First-principles data

Crystal; Space group; Functional; Result; experiment
Eu3Mn2CmO8; Amm2; r2SCAN+U; spin polarisation of current -88 %; -
SrGeOS2; P212121; r2SCAN; "shear modulus 20.2 GPa; Young's modulus 49.7 GPa; Poisson ratio 0.23; density 3.44 g/cm³; hydrostatic bulk modulus 29.3 GPa; universal anisotropy index 0.45"; SrGeOS2 (orthorhombic): density = 3.536 g/cm³ (calculated from X-ray cell)
Ca5Au2In; I4/mcm, no. 140; r2SCAN; "colour CIELAB (L*) 84; colour CIELAB (a*) -1; colour CIELAB (b*) -2; colour CIELAB (C*) 2"; -
P4/nmm LaCuOSe(100) on I-42m Cu2HgSiTe4(110); -; r2SCAN+rVV10 with HSE06 band edges; "valence offset (film less substrate) -0.38 eV; conduction offset (film less substrate) 1.55 eV"; -
RbGdF4; P4/mmm, no. 123; HSE06; calculated band gap 8.2 eV; -
Ta6V7; R-3m; r2SCAN; "absorption of a small sphere in water (400 to 700 nm) 9.8 μm²/μm³; absorption of a small sphere in water (700 to 1350 nm) 3.2 μm²/μm³"; -
Cs2TlBiO4; I-4, no. 82; r2SCAN shifted to the HSE06 gap; "calculated onset above band gap 0.46 eV; onset of direct absorption at 10 per μm 2.19 eV; direct absorption at 589 nm 0.00 per μm; efficiency of an ideal solar cell 0.5 μm thick by direct absorption 14.1 %"; -
Cs3Sc2PuTe6; C2/m, no. 12; r2SCAN+rVV10 shifted to the HSE06 gap; "refractive index at 589 nm (nearly perpendicular to the ab plane) 2.62; refractive index at 589 nm (at 30° from a) 2.79; refractive index at 589 nm (at 30° from b) 2.94"; -